CeVO4 (#141) | optB88-vdW | C33 276 GPa | C44 38.9 GPa | C66 10.0 GPa
ordered SrLiSi0.5Ge0.5 (#99) | DFT (PBEsol) | C33 54.43 GPa | C44 22.59 GPa | Hill-averaged Poisson ratio 0.237 | v_L (polycrystal) 4.427 km s⁻¹ | isotropic aggregate V_S 2.599 km s⁻¹ | Debye temperature (elastic) 298.7 K
Hf3NbC4 (#123) | DFT (PBEsol) | C33 591.0 GPa | C44 185.7 GPa | Hill-averaged Poisson ratio 0.194 | v_L (polycrystal) 6.758 km s⁻¹ | isotropic aggregate V_S 4.163 km s⁻¹ | Debye temperature (elastic) 599.1 K
Ti5Cr (#123) | DFT (PBEsol) | C33 147.4 GPa | C44 22.16 GPa | Hill-averaged Poisson ratio 0.393 | v_L (polycrystal) 5.639 km s⁻¹ | isotropic aggregate V_S 2.369 km s⁻¹ | Debye temperature (elastic) 319.0 K
BaCo2C2 (#139) | HSE06 hybrid DFT | C33 222.8 GPa | C44 49.11 GPa | Hill-averaged Poisson ratio 0.244 | v_L (polycrystal) 6.059 km s⁻¹ | isotropic aggregate V_S 3.526 km s⁻¹ | Debye temperature (elastic) 494.0 K
SrPt2Cd3 (#191) | BEEF-vdW | C33 139.2 GPa | C44 32.21 GPa | Hill-averaged Poisson ratio 0.324 | v_L (polycrystal) 3.253 km s⁻¹ | isotropic aggregate V_S 1.658 km s⁻¹ | Debye temperature (elastic) 193.3 K